First-principles data

formula  space group  functional  result
tetragonal Ca2MnAu4Ga3  P-4m2, #115  r²SCAN  DOS(EF) (with SOC) 0.42 per eV per atom
hexagonal elemental tin  P6_3/mmc, #194  r²SCAN  DOS(EF) (with SOC) 0.53 per eV per atom
ScIrSi3  I4mm  r²SCAN  DOS(EF) (with SOC) 0.27 per eV per atom; cohesive energy Ec including the spin-orbit interaction 5.52 eV/atom
Ag4Au4Ge  I4/mmm  r²SCAN  DOS(EF) (with SOC) 0.27 per eV per atom
Co3RuSb12  R-3  r²SCAN  DOS(EF) (with SOC) 0.51 per eV per atom
hexagonal V4SnC2P  P-6m2, #187  r²SCAN  DOS(EF) (with SOC) 0.56 per eV per atom
monoclinic Y2Co2Sn  C2/c, #15  r²SCAN  DOS(EF) (with SOC) 0.45 per eV per atom
tetragonal SrPt2ZnIn  I-4m2, #119  r²SCAN  DOS(EF) (with SOC) 0.40 per eV per atom
orthorhombic LaYAu3  Cmcm, #63  r²SCAN  DOS(EF) (with SOC) 0.75 per eV per atom
Hf4Zn2CN  P-3m1  r²SCAN  DOS(EF) (with SOC) 0.45 per eV per atom; cohesive energy Ec including the spin-orbit interaction 5.75 eV/atom
tetragonal PtCu6Zn  P4/mmm, #123  r²SCAN  DOS(EF) (with SOC) 0.29 per eV per atom; cohesive energy Ec including the spin-orbit interaction 3.86 eV/atom
orthorhombic Ba3Ta2S7  Cmmm, #65  r²SCAN+rVV10  DOS(EF) (with SOC) 0.26 per eV per atom
monoclinic HfTi5N5  C2/m, #12  r²SCAN  DOS(EF) (with SOC) 0.50 per eV per atom; cohesive energy Ec including the spin-orbit interaction 6.64 eV/atom
orthorhombic Ta2Co3Ir3  Pmmm, #47  r²SCAN  DOS(EF) (with SOC) 0.58 per eV per atom; cohesive energy Ec including the spin-orbit interaction 6.43 eV/atom
orthorhombic NaCaPt2P2  Pmc2_1, #26  r²SCAN  DOS(EF) (with SOC) 0.31 per eV per atom; cohesive energy Ec including the spin-orbit interaction 4.34 eV/atom
tetragonal BaAu4In4  P4_2/nmc, #137  r²SCAN  DOS(EF) (with SOC) 0.43 per eV per atom
monoclinic PtGa2Al8  C2/m, #12  r²SCAN  DOS(EF) (with SOC) 0.28 per eV per atom
rhombohedral AgSb3  R-3m, #166  r²SCAN+rVV10  DOS(EF) (with SOC) 0.47 per eV per atom
monoclinic RuAu3Zn6  P2_1/m, #11  r²SCAN  DOS(EF) (with SOC) 0.31 per eV per atom
trigonal ZnPtAsO6  P-31c, #163  r²SCAN  DOS(EF) (with SOC) 0.49 per eV per atom
tetragonal CrCo2Pt  P4/mmm, #123  r²SCAN  DOS(EF) (with SOC) 0.66 per eV per atom; cohesive energy Ec including the spin-orbit interaction 4.55 eV/atom
orthorhombic MgZr6Bi  Amm2, #38  r²SCAN  DOS(EF) (with SOC) 0.92 per eV per atom
TlCuSe2  I-42d  r²SCAN  DOS(EF) (with SOC) 0.016 per eV per atom
tetragonal Mg4NiPt3  I4/mmm, #139  r²SCAN  DOS(EF) (with SOC) 0.37 per eV per atom; cohesive energy Ec including the spin-orbit interaction 4.03 eV/atom